Computed values

[a dielectric-dependent hybrid + SOC] junction between β-(AlxGa1−x)2O3 (x = 0.25) and β-AlInxGa1−xO3 (x = 0.5) (substrate: β-Al0.25In0.25Ga1.5O3(010)): CBM of β-AlIn0.5Ga0.5O3 relative to β-Al0.5Ga1.5O3 = -0.357 eV, calculated band gap of β-Al0.5Ga1.5O3 = 5.315 eV, calculated band gap of β-AlIn0.5Ga0.5O3 = 5.118 eV
[r²SCAN+rVV10] cubic CaSe (100) on a cubic PbSe (100) substrate: separation work = 0.933 J/m², minimum atom–atom distance between film and substrate = 2.95 Å, interface dipole = -0.480 eV
[r2SCAN] AuO [No. 15], at a temperature of 600 K: lattice thermal conductivity along the a axis within a single 100 nm grain = 6.1 W/m-K, grain-interior phonon thermal conductivity parallel to b at 100 nm grain size = 2.3 W/m-K, intragrain lattice thermal conductivity along c for a grain size of 100 nm = 7.4 W/m-K
[r²SCAN+rVV10 and r²SCAN] BaHgS2 [No. 26] (remark: signs depend on the cell's orientation): piezoelectric strain tensor component d15 = 26.7 pC/N, piezoelectric strain tensor component d24 = 2.3 pC/N, piezoelectric strain tensor component d31 = 6.4 pC/N, piezoelectric strain tensor component d32 = -4.0 pC/N, piezoelectric strain tensor component d33 = 2.0 pC/N
[r²SCAN+rVV10] SrAlAs [No. 62]: ε2 at 0.5 eV excluding the intraband (Drude) term = 18, ε2 at 0.75 eV excluding the intraband (Drude) term = 5.9, ε2 at 1 eV excluding the intraband (Drude) term = 4.0, ε2 at 1.25 eV excluding the intraband (Drude) term = 3.8, ε2 at 1.5 eV excluding the intraband (Drude) term = 3.8, ε2 at 2 eV excluding the intraband (Drude) term = 10
[r2SCAN] V2CoIrSi2 [No. 6]: number of 3p electrons per silicon atom in filled states = 3.1, VBM-referenced center of mass of the occupied Si 3p partial DOS = -3.26 eV
[r²SCAN+U] FeP2TeO8 [No. 2]: calculated minimum direct band gap = 2.57 eV, calculated band gap in the presence of spin-orbit coupling = 2.50 eV
[LDA] epsilon-indium sulfide, (11-20) in-plane biaxial strain of -3%: calculated direct band gap = 0.595 eV [experiment: unstrained In2S3 (β, I41/amd): smallest direct gap 2.03 eV (300 K, optical)]
[r2SCAN] K2Li2ThS4 [No. 12], point defect Ba_K, substitution level 1/8 (remark: doubtful: the moment doesn't fit the electron count, so bands are partly filled on this k-mesh): total spin magnetic moment of the cell = 0.556 Bohr magnetons, maximum spin magnetic moment on a single atom = 0.098 Bohr magnetons
[r²SCAN+rVV10 with HSE06 band edges] BaAu2SnS4 [C2221], Al on Sn's site: transition level ε(-/0) measured from the VBM = 0.05 eV, transition level ε(-/0) measured down from the CBM = 1.43 eV
[r2SCAN] RhCu4Zn5 [No. 123]: EFG Vzz (Rh) = 2.23 ×10²¹ V/m², (Vxx − Vyy)/Vzz at the Rh site = 0.00
[r2SCAN] BaO (barium oxide) [No. 194], at a temperature of 300 K: cutoff frequency for 50% of the phonon heat transport in 100 nm grains = 77 cm⁻¹, cutoff frequency for 90% of the phonon heat transport in 100 nm grains = 320 cm⁻¹